DFT results

La2AgCu [Pmn21] / r²SCAN / unit cell volume 214.5 Å³ / number of atoms in the cell 8
NaLiNb₂O₆ [No. 146] / r2SCAN+rVV10 / unit cell volume (hexagonal axes) 338.1 Å³ / number of formula units Z 3
Sn4GeTe5 [I4] / HSE / unit cell volume 628.0 Å³ / number of formula units Z 2
MgHgSeTe [No. 156] / r²SCAN / unit cell volume 249.6 Å³ / number of formula units Z 2 / volume per atom 31.21 Å³
ScMnH5 [C2/c] / HSE (remark: doubtful) / unit cell volume (Z = 4) 199.2 Å³
Zr2Co [I4/mcm] / r2SCAN+rVV10 / unit cell volume (Z = 4) 220.9 Å³ / volume per atom 18.41 Å³
WAl5 [P6322] / HSE / unit cell volume 182.0 Å³ / number of atoms in the cell 12
Ag2CdO4 [Fd-3m] / r²SCAN / unit cell volume (56 atoms) 766.6 Å³